Simulation summary

At the r²SCAN level, Fe1 Ru4 Ti3 [P4/mmm, #123] shows a formation energy of -0.62 eV per atom. According to r2SCAN+U, K2Fe(SO4)2·2H2O [P-1, #2] has a highest phonon frequency of 3656 cm-1, a highest longitudinal phonon frequency at gamma of 3656 cm-1, a mean phonon frequency of 705 cm-1, a Debye temperature of the mean phonon frequency of 1353 K, a widest phonon gap of 1766 cm-1 and a zero point energy of 131.2 meV/atom. At the r²SCAN level, As2 Cu1 O6 [C2/m, #12] shows a distance to the next valence band of its spin of 0.54 eV. At the r²SCAN level, Sr2Rh3As2 [C2/m] shows a shear modulus of 28.4 GPa, a Young's modulus of 76.1 GPa, a Poisson ratio of 0.34, a density of 7.22 g/cm³, a hydrostatic bulk modulus of 77.9 GPa and a universal anisotropy index of 1.0.